Formula, Space group, Functional, Result
Zn₂HfGeO₆, "R3, #146", MACE-MPA-0 (machine-learned potential), unit cell volume (hexagonal axes) 327.2 Å³; number of atoms in the cell 30
LiMo₂O₆, "P1̄, #2", r²SCAN+U, unit cell volume 201.6 Å³; number of atoms in the cell 18; volume per atom 11.20 Å³
TeCl, "C2/m, #12", r²SCAN+D3(BJ), unit cell volume 474.0 Å³; number of formula units Z 8; volume per atom 29.63 Å³
TaTiMoPd, "P4mm, #99", LDA, unit cell volume (Z = 1) 61.73 Å³; volume per atom 15.43 Å³